In3AlP3As (#8), ε_biax = +2.4% in the (010) plane | CHGNet 0.3.0+D3(BJ) (machine-learned potential) | E_strain: 3.273 meV atom⁻¹ | ⟨σ∥⟩ (tension positive): 0.985 GPa
B1 ScN, ε_biax = +1.5% in the (110) plane | DFT-r2SCAN | E_strain: 7.768 meV atom⁻¹ | ⟨σ∥⟩ (tension positive): 7.121 GPa
Mg4ZnO5 (Immm), -2% biaxial strain in the (010) plane | DFT (LDA) | E_strain: 8.536 meV atom⁻¹ | ⟨σ∥⟩ (tension positive): -7.832 GPa
GaAl2N3 (#139), under biaxial strain of -2.4% in the (001) plane, other dimensions fixed | DFT-r2SCAN | E_strain: 21.57 meV atom⁻¹ | ⟨σ∥⟩ (tension positive): -17.41 GPa
Ba3SSe2 (#164), under biaxial strain of +2% in the (11-20) plane, other dimensions fixed | DFT-r2SCAN | E_strain: 7.586 meV atom⁻¹ | ⟨σ∥⟩ (tension positive): 1.748 GPa
Al4Se4TeS (#25), ε_biax = -3% in the (100) plane | CHGNet 0.3.0 (machine-learned potential) | E_strain: 5.218 meV atom⁻¹ | ⟨σ∥⟩ (tension positive): -1.059 GPa
TiNbN2 (#123), ε_biax = +0.8% in the (001) plane | mBEEF (remark: doubtful) | E_strain: 2.259 meV atom⁻¹
Cd3Hg3Se5Te (#156), ε_biax = -1% in the (10-10) plane | DFT (LDA) | E_strain: 1.132 meV atom⁻¹ | ⟨σ∥⟩ (tension positive): -0.664 GPa
Pb3O4 (#55), +4.5% axial strain along [010] at fixed cross-section | r2SCAN+rVV10 | E_strain: 10.51 meV atom⁻¹ | stress along the uniaxial loading direction (positive for tension): 4.190 GPa
Sn4Si7C (Pm), +1% biaxial strain in the (010) plane | PET-OMAD-S (machine-learned potential) | E_strain: 1.822 meV atom⁻¹ | ⟨σ∥⟩ (tension positive): 1.321 GPa
Hf8Rh2AgAu (#139), under biaxial strain of -3% in the (110) plane, other dimensions fixed | PET-MAD-S 1.6 (machine-learned potential) | E_strain: 31.34 meV atom⁻¹ | ⟨σ∥⟩ (tension positive): -9.196 GPa
Ti4TaAl5 (P4/mmm), +0.8% biaxial strain in the (001) plane | EAM (force field) | E_strain: 0.763 meV atom⁻¹ | ⟨σ∥⟩ (tension positive): 0.858 GPa
Al4NSb3 (#121), +4.5% axial strain along [110] at fixed cross-section | r2SCAN+SOC | E_strain: 18.66 meV atom⁻¹ | stress along the uniaxial loading direction (positive for tension): 5.535 GPa
trigonal LiNbO3, [0001], [1-100] shear strain component = +3.6% | DFT-PBEsol | E_strain: 2.484 meV atom⁻¹ | stress in shear: 2.107 GPa
BN (F-43m), +2.25% shear strain between [110] and [001] | SevenNet-l3i5 (machine-learned potential) | E_strain: 3.265 meV atom⁻¹ | stress in shear: 7.864 GPa
AlB4N5 (#82), ε_biax = +1.5% in the (001) plane | PET-MAD-S 1.6 (machine-learned potential) | E_strain: 6.279 meV atom⁻¹ | ⟨σ∥⟩ (tension positive): 9.796 GPa
RuAl2 (#70), +0.75% [010] uniaxial strain | DFT-r2SCAN | E_strain: 0.753 meV atom⁻¹ | stress along the uniaxial loading direction (positive for tension): 2.317 GPa
TaInS2 (P-6m2), -1.2% uniaxial strain along [0001] | PET-OMAD-S (machine-learned potential) | E_strain: 1.305 meV atom⁻¹ | stress along the uniaxial loading direction (positive for tension): -1.766 GPa
β-Mg2V2O7, +1.6% [100] uniaxial strain | DFT-r2SCAN | E_strain: 1.128 meV atom⁻¹ | stress along the uniaxial loading direction (positive for tension): 1.864 GPa
Nb2VRh (P4/mmm), +1.5% biaxial strain in the (001) plane | PET-OMAD-S (machine-learned potential) | E_strain: 6.443 meV atom⁻¹ | ⟨σ∥⟩ (tension positive): 4.426 GPa
Au (Fm-3m), +3% uniaxial strain along [110], other dimensions held | vdW-DF3-opt2 (remark: doubtful) | E_strain: 8.798 meV atom⁻¹
Mg3CdTeS3 (R3m), -0.5% uniaxial strain along [11-20] | DFT-r2SCAN | E_strain: 0.100 meV atom⁻¹ | stress along the uniaxial loading direction (positive for tension): -0.252 GPa
Cd5SSe3Te (#160), +2.4% axial strain along [11-20] at fixed cross-section | DFT-r2SCAN | E_strain: 3.894 meV atom⁻¹ | stress along the uniaxial loading direction (positive for tension): 1.741 GPa
TeO3 (R-3c), -4.5% biaxial strain in the (11-20) plane | DFT-r2SCAN | E_strain: 54.95 meV atom⁻¹ | ⟨σ∥⟩ (tension positive): -18.25 GPa